DFT results

Within hybrid DFT (HSE06), Cd2AsI [I-42d, tetragonal] is found to have a unit cell volume (Z = 4) of 550.9 Å³.
Mo4CrMn3 [P4/mmm] was studied in DFT (r2SCAN) (remark: doubtful), where its unit cell volume equals 112.8 Å³ and its number of atoms in the cell equals 8.
AgSbPoI2 [R3m] was studied in HSE06+D3, where its unit cell volume (hexagonal axes, 15 atoms) equals 487.5 Å³.
Within DFT (PBEsol), AlCu2Ru [F-43m, cubic] is found to have a unit cell volume of 198.5 Å³, a number of formula units Z of 4 and a volume per atom of 12.41 Å³.